Sc4In2Al2ON7 [No. 160], far pair | DFT (PBEsol) (remark: doubtful: the cell, or its vacuum, may be too small for this result) | pair binding energy (negative = bound): 0.526 eV
La8SiSb5Bi2 [I-42d], far pair | MACE-MPA-0 (machine-learned potential) | pair binding energy (negative = bound): 0.004 eV
Al13Ge2P10Sb5 [No. 1], close pair | HISS (remark: doubtful: it includes the strain energy of another functional's geometry) | pair binding energy (negative = bound): 0.226 eV